Computed values

According to r2SCAN, amorphous Fe78P13Nb9 (remark: a learned potential made the glass; some cells are partly ordered; this method failed its lab check) has a vibrational thermal conductivity at 300 K of 0.88 W/(m K).
According to r2SCAN, amorphous Fe0.76Si0.13B0.09Nb0.02 alloy (remark: a learned potential made the glass; this method failed its lab check) has a vibrational thermal conductivity at 300 K of 0.93 W/(m K).
At the r2SCAN level, amorphous Fe0.5Co0.36B0.14 alloy (remark: a learned potential made the glass; this method failed its lab check) shows a vibrational thermal conductivity at 300 K of 0.94 W/(m K).
At the r2SCAN level, amorphous Ni0.81Zr0.19 alloy (remark: a learned potential made the glass; this method failed its lab check) shows a vibrational thermal conductivity at 300 K of 0.82 W/(m K).
According to r2SCAN, amorphous Zr0.76Fe0.24 alloy (remark: a learned potential made the glass; this method failed its lab check) has a vibrational thermal conductivity at 300 K of 0.62 W/(m K).
At the r2SCAN level, amorphous Ni88P12 (remark: a learned potential made the glass; some cells are partly ordered; this method failed its lab check) shows a vibrational thermal conductivity at 300 K of 0.98 W/(m K).